Calculations on La2TeI2 (space group R-3m) with r²SCAN+rVV10 yield an average phonon frequency of 93 1/cm, a Debye temperature from the mean phonon frequency of 178 K, a largest gap in the phonon spectrum of 11 1/cm, a ZPE of 17.3 meV per atom and a specific heat at constant volume at 298 K of 0.185 J/g·K. Calculations on KTb₂CuS₄ (space group Cmcm) with DFT (r2SCAN) yield a K-projected mean phonon frequency of 120 1/cm, a Tb-projected mean phonon frequency of 108 1/cm, a Cu-projected mean phonon frequency of 119 1/cm and a S-projected mean phonon frequency of 235 1/cm. Calculations on iodargyrite (AgI) with r²SCAN+rVV10 yield an Ag-projected mean phonon frequency of 68 1/cm and an I-projected mean phonon frequency of 85 1/cm. Calculations on MgB₂O₄ (space group C2/c) with DFT (r2SCAN) yield a Mg-projected mean phonon frequency of 315 1/cm, a B-projected mean phonon frequency of 846 1/cm and an O-projected mean phonon frequency of 592 1/cm. Calculations on BaZnSnF6 (space group P3) with DFT (r2SCAN) yield a Ba-projected mean phonon frequency of 96 1/cm, a Zn-projected mean phonon frequency of 185 1/cm, a Sn-projected mean phonon frequency of 112 1/cm and a F-projected mean phonon frequency of 240 1/cm. With DFT (r2SCAN), we obtain for PdAlCr₄S₈ (space group I-4m2) a Pd-projected mean phonon frequency of 117 1/cm, an Al-projected mean phonon frequency of 305 1/cm, a Cr-projected mean phonon frequency of 227 1/cm and a S-projected mean phonon frequency of 279 1/cm. Calculations on BeCdSn2P4 (space group I-4) with DFT (r2SCAN) yield a Be-projected mean phonon frequency of 443 1/cm, a Cd-projected mean phonon frequency of 107 1/cm, a Sn-projected mean phonon frequency of 137 1/cm and a P-projected mean phonon frequency of 289 1/cm. Calculations on Mg₈Pt₄B (space group Fd-3m) with DFT (r2SCAN) yield a Mg-projected mean phonon frequency of 224 1/cm, a Pt-projected mean phonon frequency of 91 1/cm and a B-projected mean phonon frequency of 482 1/cm. With r²SCAN+rVV10, we obtain for GeSbF₅ (space group P1) a Ge-projected mean phonon frequency of 171 1/cm, a Sb-projected mean phonon frequency of 149 1/cm and a F-projected mean phonon frequency of 258 1/cm. With DFT (r2SCAN), we obtain for Cu₂WO₄ (space group P-1) a Cu-projected mean phonon frequency of 151 1/cm, a W-projected mean phonon frequency of 185 1/cm and an O-projected mean phonon frequency of 469 1/cm. Calculations on AgZnF₆ (space group P-31c) with DFT (r2SCAN) yield an Ag-projected mean phonon frequency of 231 1/cm, a Zn-projected mean phonon frequency of 193 1/cm and a F-projected mean phonon frequency of 277 1/cm. Calculations on euclase (BeAlSiO₄(OH)) with DFT (r2SCAN) yield a Be-projected mean phonon frequency of 677 1/cm, an Al-projected mean phonon frequency of 425 1/cm, a H-projected mean phonon frequency of 1689 1/cm, a Si-projected mean phonon frequency of 601 1/cm and an O-projected mean phonon frequency of 546 1/cm. With r²SCAN+rVV10, we obtain for Sb2F7 (space group P21/m) a Sb-projected mean phonon frequency of 173 1/cm and a F-projected mean phonon frequency of 290 1/cm. With r²SCAN+U, we obtain for MnV₃O₈ (space group Cm) an average phonon frequency of 384 1/cm, a Debye temperature from the mean phonon frequency of 736 K, a largest gap in the phonon spectrum of 127 1/cm, a ZPE of 71.4 meV per atom and a specific heat at constant volume at 298 K of 0.664 J/g·K. Calculations on Li₃LaBi₂ (space group P-3m1) with DFT (r2SCAN) yield a Li-projected mean phonon frequency of 272 1/cm, a La-projected mean phonon frequency of 94 1/cm and a Bi-projected mean phonon frequency of 72 1/cm. Calculations on Ho₂S₃ (space group Pnma) with DFT (r2SCAN) yield a Ho-projected mean phonon frequency of 108 1/cm and a S-projected mean phonon frequency of 244 1/cm.